DFT results

When V₂Ru₃Pd₃ in Pmmm is calculated with DFT-r2SCAN, the V/N is 13.8 Å³ per atom. When Cs₂SrPbCl₆ in Fm3̄m is calculated with DFT-r2SCAN, the V/N is 36.6 Å³ per atom. We ran DFT-r2SCAN on MgGaIO₆ in P3̄1c and found that its V/N is 10.9 Å³ per atom. When Sr₆SnS₈ in Fm3̄m is calculated with DFT-r2SCAN, the V/N is 28.5 Å³ per atom.